When D022 VNi3 is calculated with DFT (LDA), the cell volume (8 atoms) is 83.48 Å³ and the volume per atom is 10.43 Å³.

When KLiNb2O6 in R3m is calculated with PET-OMat-S (machine-learned potential), the cell volume (hexagonal axes) is 517.8 Å³ and the number of formula units Z is 3.

We ran r2SCAN+rVV10 on Lu2PbF2 in R-3m and found that its cell volume (hexagonal axes) is 290.7 Å³ and its number of atoms in the cell is 15.

When Cs2NaMoCl6 double perovskite in No. 225 is calculated with r2SCAN+U+rVV10, the cell volume is 1116 Å³, the number of formula units Z is 4 and the volume per atom is 27.89 Å³.

We ran optB86b-vdW on cristobalite-type BPO4 in No. 82 and found that its cell volume (Z = 2) is 125.0 Å³.

When Ti3Se in No. 167 is calculated with vdW-DF2, the cell volume (hexagonal axes) is 481.7 Å³ and the number of formula units Z is 6.

We ran GFN1-xTB (tight binding) on ordered Ge0.75Si0.25 in No. 115 and found that its cell volume is 94.88 Å³, its number of atoms in the cell is 4 and its volume per atom is 23.72 Å³.

We ran DFT-r2SCAN on SnSi5 in No. 44 and found that its cell volume is 266.9 Å³ and its number of formula units Z is 2.

When CaIrO3-type Ga2O3 in No. 63 is calculated with SevenNet-0+D3(BJ) (machine-learned potential), the cell volume (20 atoms) is 187.9 Å³ and the volume per atom is 9.393 Å³.

When δ-Ni2Si is calculated with r2SCAN-L, the cell volume is 130.7 Å³ and the number of atoms in the cell is 12.

We ran DFT-r2SCAN on BaLa9Ge2S8 in No. 51 and found that its cell volume is 2187 Å³ and its number of formula units Z is 4.

When Ta3Mo5 in No. 65 is calculated with EAM (force field), the cell volume is 262.5 Å³ and the number of formula units Z is 2.

We ran PBE0 on CuAl2-type Zr2Ni and found that its cell volume is 219.0 Å³ and its number of formula units Z is 4.

When CuMg2AlSe4 in No. 82 is calculated with r2SCAN+rVV10, the cell volume (Z = 2) is 377.9 Å³.

We ran SevenNet-l3i5+D3(BJ) (machine-learned potential) on PbSnO2 in P4mm and found that its cell volume is 74.18 Å³ and its number of atoms in the cell is 4.

We ran DFT-r2SCAN on MnIr3 in No. 123 (remark: not the ground state) and found that its cell volume is 55.70 Å³, its number of atoms in the cell is 4 and its volume per atom is 13.93 Å³.